{"compound": "Sr2Zn3Sn6", "space_group": "Cmcm", "method": "r2SCAN", "unit-cell volume (44 atoms) [Å³]": 1143}
{"compound": "monoclinic tantalum ditelluride", "space_group": "C2/m", "method": "r2SCAN+D4", "unit-cell volume (Z = 6) [Å³]": 487.1}
{"compound": "rubidium hexafluorocobaltate(III)", "space_group": "C2/m", "method": "r2SCAN+U", "unit-cell volume [Å³]": 739.6, "number of formula units Z": 4, "volume per atom [Å³]": 18.49}
{"compound": "NPSc2", "space_group": "P4/mmm", "method": "r2SCAN", "unit-cell volume [Å³]": 60.97, "number of atoms in the cell": 4}
{"compound": "lithium cyanate", "space_group": "R3m", "method": "HSE06", "unit-cell volume (hexagonal axes) [Å³]": 132.7, "number of atoms in the cell": 12, "volume per atom [Å³]": 11.06}
{"compound": "BaNiSe2O8", "space_group": "R-3", "method": "MS0", "unit-cell volume (hexagonal axes) [Å³]": 498.2, "number of formula units Z": 3}
{"compound": "YMgF5", "space_group": "C2/c", "method": "PBEsol", "unit-cell volume [Å³]": 393.1, "number of atoms in the cell": 28}
{"compound": "KMnF4", "space_group": "C2/c", "method": "r2SCAN", "unit-cell volume (Z = 4) [Å³]": 355.4}
{"compound": "AgCa2LuTe4", "space_group": "P2/m", "method": "PET-MAD-S 1.6 (machine-learned potential)", "unit-cell volume [Å³]": 240.6, "number of formula units Z": 1}
{"compound": "As2MgSn2", "space_group": "Cmc2_1", "method": "PET-OMat-S+D3(BJ) (machine-learned potential)", "unit-cell volume (Z = 4) [Å³]": 477.2}
{"compound": "Ir3Pd5", "space_group": "P4/mmm", "method": "r2SCAN", "unit-cell volume (8 atoms) [Å³]": 117.3}
{"compound": "Ca3Pd2", "space_group": "R-3", "method": "r2SCAN+rVV10", "unit-cell volume (hexagonal axes, Z = 9) [Å³]": 1144, "volume per atom [Å³]": 25.43}